According to DFT (PBEsol), CaBiO3 [R-3] has a cell volume V (hexagonal axes, Z = 6) of 450.5 Å³.
According to DFT (PBEsol), orthorhombic Co-Ni compound Co₃Ni₇ [No. 38] has a cell volume V of 207.5 Å³ and a number of atoms in the cell of 20.
At the SevenNet-l3i5 (machine-learned potential) level, ZnTe [C222] shows a cell volume V of 319.8 Å³ and a number of atoms in the cell of 12.
According to DFT (r2SCAN), monoclinic Ca₃La₂Ag₃NbF₁₈ [No. 6] has a cell volume V of 359.9 Å³, a number of formula units Z of 1 and a volume per atom of 13.33 Å³.
At the DFT (r2SCAN) level, Y3Ti5N8 [R-3m] shows a cell volume V (hexagonal axes) of 537.1 Å³ and a number of formula units Z of 3.
According to rev-vdW-DF2, monoclinic SnHf₂SSe₅ [No. 8] has a cell volume V (18 atoms) of 453.9 Å³.
According to DFT (PBEsol), MgZn3S2Te2 [R3m] has a cell volume V (hexagonal axes) of 583.7 Å³ and a number of formula units Z of 3.
At the PET-OMat-S (machine-learned potential) level, monoclinic InSb (indium antimonide) [No. 11] shows a cell volume V of 113.8 Å³ and a number of formula units Z of 2.
At the hybrid DFT (HSE06) level, trigonal CsRbSnF₆ (cesium rubidium tin fluoride) [No. 149] shows a cell volume V of 217.8 Å³ and a number of formula units Z of 1.
At the DFT (PBEsol) level, cubic Cu₄Br₃Cl [No. 215] shows a cell volume V of 167.8 Å³ and a number of formula units Z of 1.
According to DFT (PBEsol), Mn2FeAl3 [P4/mmm] has a cell volume V (6 atoms) of 72.98 Å³ and a volume per atom of 12.16 Å³.
According to SG4, tetragonal Pt-Zr compound Pt₈Zr [No. 139] has a cell volume V (Z = 2) of 276.8 Å³ and a volume per atom of 15.38 Å³.
According to GFN1-xTB (tight binding), rhombohedral Al₅P₄As [No. 160] has a cell volume V (hexagonal axes) of 644.1 Å³ and a number of formula units Z of 3.
At the PET-MAD-S 1.6 (machine-learned potential) level, monoclinic Ge₃Sb₂SeS₂Te₃ [No. 8] shows a cell volume V of 634.7 Å³ and a number of formula units Z of 2.
At the DFT (r2SCAN) level, monoclinic Mg₂Cd₃ZnO₆ (magnesium cadmium zinc oxide) [No. 10] shows a cell volume V (Z = 1) of 142.8 Å³.
According to DFT (r2SCAN), monoclinic SrSnP₂Se₆ [No. 4] has a cell volume V (Z = 2) of 544.2 Å³.
According to EAM (force field), cubic Pt-Au compound Pt₂Au [No. 227] has a cell volume V of 393.0 Å³ and a number of formula units Z of 8.
At the PET-OMat-S (machine-learned potential) level, rhombohedral RuMn₃Se₈ (ruthenium manganese selenide) [No. 148] shows a cell volume V (hexagonal axes) of 604.7 Å³, a number of formula units Z of 3 and a volume per atom of 16.80 Å³.
At the DFT (r2SCAN) level, hexagonal YNi₆Ge₆ (yttrium nickel germanide) [No. 191] shows a cell volume V (13 atoms) of 177.7 Å³.
At the MACE-MPA-0 (machine-learned potential) level, TiMoSi [F-43m] shows a cell volume V (12 atoms) of 206.9 Å³.
At the DFT (r2SCAN) level, trigonal RaCa₂Sn₃Te₃O₁₈ [No. 149] shows a cell volume V (27 atoms) of 389.3 Å³.
According to DFT (r2SCAN), rhombohedral Lu-Co-Ru compound Lu₂CoRu₃ [No. 166] has a cell volume V (hexagonal axes, 18 atoms) of 296.1 Å³.
According to DFT (r2SCAN), monoclinic Li₄Sr₃Mn₂N₆ (lithium strontium manganese nitride) [No. 12] has a cell volume V (Z = 2) of 372.9 Å³.
According to DFT (r2SCAN), Heusler Cu2TiIn [Fm-3m] has a cell volume V (16 atoms) of 238.1 Å³.